[PBEsol] Mg3BeSe4 (space group P-43m, no. 215): mean electronic relative permittivity = 5.135, mean lattice thermal conductivity at 300 K = 15.73 W/(m K), mean lattice thermal conductivity at 300 K with a single isotope of each element = 17.01 W/(m K), long-wavelength refractive index (mean over directions) = 2.266, birefringence (extraordinary less ordinary index) = 0.000
[HISS] bismuth sulfide bromide (space group P21/m, no. 11), 2D sheet, 3 layers: calculated band gap = 2.45 eV; vs measured: bulk BiSBr (SbSI type, Pnma): band gap = 1.88 eV
[r²SCAN] T-YTaO4 (space group I41/a): strongest infrared line = 642 cm-1, strongest infrared line's intensity = 2475 km/mol, total infrared intensity = 5716 km/mol, highest polar longitudinal frequency = 813 cm-1
[r²SCAN+rVV10] SrCuBi (space group P63/mmc, no. 194): absorption of a small sphere in water (400 to 700 nm) = 14 μm²/μm³, absorption of a small sphere in water (700 to 1350 nm) = 1.4 μm²/μm³
[HSE06] K2MoO3S (space group C2/m): calculated least direct gap = 4.04 eV, calculated band gap with spin-orbit coupling = 4.03 eV
[r²SCAN] potassium hexafluorotantalate (space group P42/mcm, no. 132): volume = 16.8 Å³/atom
[r²SCAN] TiTaMoIr (space group F-43m, no. 216): elastic constant (C11) = 471 GPa, elastic constant (C12) = 139 GPa, elastic constant (C44) = 101 GPa
[r²SCAN+rVV10] lanthanum diiodide (space group I4/mmm, no. 139): quadrupole coupling size (I) = 57.8 MHz, highest NQR line (I) = 17.3 MHz